First-principles data

1. K2PtI6 (potassium platinum iodide) (space group P4/mnc): r²SCAN+rVV10 mn* parallel to the (001) plane 0.77 m_0, electron effective mass along c 0.69 m_0
2. Al2(HPO3)3 (space group P6_3/m): r2SCAN meta-GGA mn* parallel to the (001) plane 2.2 m_0, electron effective mass along c 3.1 m_0
3. Ba2PuO2(PO4)2 (space group C2/m): r2SCAN meta-GGA effective electron mass in the b direction 2.7 m_0
4. RbIn3Cr2O8(OH)6 (space group R-3m): r2SCAN meta-GGA mn* parallel to the (001) plane 9.9 m_0, electron effective mass along c 6.2 m_0